Calculations on B3GaP4 (space group P3m1, trigonal) with r2SCAN meta-GGA (remark: without LO-TO splitting) yield a highest optical phonon frequency at Γ of 766 cm⁻¹.

With r2SCAN meta-GGA, we obtain for the (001) Ta4N5 surface (space group I4/m, tetragonal) a surface energy per unit area of 1.53 J m-2.

With MACE-MPA-0 (machine-learned potential), we obtain for Sc3TiZn4 (space group P4/mmm, tetragonal) a Voigt–Reuss–Hill shear modulus of 41.64 GPa, a VRH-averaged elastic modulus E of 104.0 GPa, an elastic stiffness constant C11 of 92.81 GPa, an elastic stiffness constant C12 of 56.38 GPa, an elastic stiffness constant C13 of 56.84 GPa and an elastic stiffness constant C33 of 96.79 GPa.

Calculations on Ba2UMoO6 (space group Fm-3m) with r²SCAN+U yield a spacing between the uppermost valence band and the next one of like spin of 0.46 eV.

With r2SCAN meta-GGA, we obtain for La3YCu2O8 (space group P4mm, tetragonal) a ΔE_hull of 17 meV per atom, an energy of cohesion of 6.20 eV atom⁻¹ and a calculated density of 6.53 g/cm³.

With r2SCAN meta-GGA, we obtain for Sc2RhZn (space group P4/mmm, tetragonal) (remark: doubtful) a ρph(300 K) in the ab plane of 17.21 μΩ-cm.

With G0W0 with spin-orbit coupling, we obtain for RbSrSb (space group P4/nmm, tetragonal) a calculated E_gap of 2.29 eV.

Calculations on BaAl2GeSi (space group P3m1, trigonal) with r2SCAN meta-GGA yield an E_f of -0.41 eV atom⁻¹.

With r²SCAN+U, we obtain for BiCoVO5 (space group P-1, triclinic) an elastic stiffness C44 of 35.9 GPa, an elastic stiffness C55 of 45.4 GPa, an elastic stiffness C66 of 30.8 GPa, an elastic stiffness C14 of 2.0 GPa, an elastic stiffness C15 of -4.4 GPa and an elastic stiffness C16 of 7.6 GPa.

With r2SCAN meta-GGA, we obtain for the (101) tetragonal FeV2O4 surface a surface energy per unit area of 1.35 J m-2.

With PET-OMAD-S (machine-learned potential), we obtain for the (110) Ca2Ag surface (space group Pnma, orthorhombic) (slab thickness = 5.3 Å) a surface energy per unit area of 0.51 J m-2.

Calculations on a defect pair of a Hf vacancy defect and the H interstitial in monoclinic HfO2 with PBE0 (remark: the host may rearrange around v_Hf–H_i(0)) yield a (0/-1) defect level above the top of the valence band of 2.12 eV.

With r2SCAN meta-GGA, we obtain for Sr2AgAu6Ga (space group C2/m, monoclinic) a ⟨V_Bader⟩(Sr) of 20.2 Å³, a ⟨V_Bader⟩(Ag) of 21.3 Å³, a ⟨V_Bader⟩(Au) of 26.6 Å³ and a ⟨V_Bader⟩(Ga) of 15.1 Å³.

With DFT-LDA, we obtain for Ni2B (space group I4/mcm, tetragonal) a density of states N(E) averaged over approximately EF ± 0.2 eV of 0.611 states/eV per atom.

With r²SCAN+U, we obtain for AcFe2RhO6(O2) (space group P2/m, monoclinic) an average on-site plus induced spin moment μs per Fe of 4 μB.

Calculations on vanadium incorporated on the Hf sublattice (site 1 of 2) in Pb3Hf2TiO9 (space group P3m1, trigonal) (sublattice concentration 1/4) with DFT (PBEsol) yield a calculated HOMO-LUMO gap of 0.291 eV.